First-principles data

Crystal; Symmetry; System; Method; Remark; Result
Zn2Ti3O8; P4332; Ti vacancy; HSE06; -; "(4+/3+) thermodynamic transition level above the valence band edge 0.44 eV; (4+/3+) thermodynamic transition level below the conduction band edge 3.97 eV"
amorphous La₂O₃; -; Cr-on-La substitution, site-to-site average; HSE06; "this method failed its lab check; a learned potential made the glass"; "(3+/2+) thermodynamic transition level above the valence band edge 0.75 eV; (3+/2+) thermodynamic transition level below the conduction band edge 4.01 eV; (2+/1+) thermodynamic transition level above the valence band edge 1.49 eV; (2+/1+) thermodynamic transition level below the conduction band edge 3.27 eV; (1+/0) thermodynamic transition level above the valence band edge 2.28 eV; (1+/0) thermodynamic transition level below the conduction band edge 2.48 eV"
Na₆CdCl₈; Fm-3m; Ag-on-Cd substitution; HSE06; further charges may be stable; "(1+/0) thermodynamic transition level above the valence band edge 0.75 eV; (1+/0) thermodynamic transition level below the conduction band edge 4.85 eV; (0/1-) thermodynamic transition level above the valence band edge 2.09 eV; (0/1-) thermodynamic transition level below the conduction band edge 3.51 eV"
Cu2CdSiSeS3; Cm; Si vacancy; HSE06; -; "(2-/3-) thermodynamic transition level above the valence band edge 1.61 eV; (2-/3-) thermodynamic transition level below the conduction band edge 0.48 eV; (3-/4-) thermodynamic transition level above the valence band edge 2.03 eV; (3-/4-) thermodynamic transition level below the conduction band edge 0.06 eV"
ZnAl₂S₄; Fd-3m; Mg-on-Al substitution; r²SCAN with HSE06 band edges; further charges may be stable; "(0/1-) thermodynamic transition level above the valence band edge 0.43 eV; (0/1-) thermodynamic transition level below the conduction band edge 3.00 eV"
polar orthorhombic ZrO₂; -; interstitial Li; HSE06; further charges may be stable; "(1+/0) thermodynamic transition level above the valence band edge 4.99 eV; (1+/0) thermodynamic transition level below the conduction band edge 0.51 eV"
Li₈Ta₂O₉; P-1; Mg-on-Li substitution, crystallographic site 2i, (x, y, z) = (0.29, 0.63, 0.05); r²SCAN with HSE06 band edges; further charges may be stable; "(1+/0) thermodynamic transition level above the valence band edge 4.77 eV; (1+/0) thermodynamic transition level below the conduction band edge 0.79 eV"
Mg4ZnO5; C2/m; interstitial Zn; HSE06; further charges may be stable; "(2+/1+) thermodynamic transition level above the valence band edge 3.83 eV; (2+/1+) thermodynamic transition level below the conduction band edge 1.57 eV; (1+/0) thermodynamic transition level above the valence band edge 4.30 eV; (1+/0) thermodynamic transition level below the conduction band edge 1.10 eV"